With DFT (r2SCAN), we obtain for Ca2Pd5P2 in P4/mmm a formation energy relative to the convex hull of 37 meV atom⁻¹, an E_coh per atom of 4.35 eV atom⁻¹, a N(EF) of 0.24 per eV per atom, a bare linear specific-heat coefficient γb of 5.13 mJ/(mol K²) and a density of 7.46 g/cm³. Calculations on La2Mg15Ag2 in R-3m with DFT (r2SCAN) yield a formation energy relative to the convex hull of 53 meV atom⁻¹, an E_coh per atom of 2.15 eV atom⁻¹, a N(EF) of 0.52 per eV per atom, a bare linear specific-heat coefficient γb of 23.0 mJ/(mol K²) and a density of 3.15 g/cm³.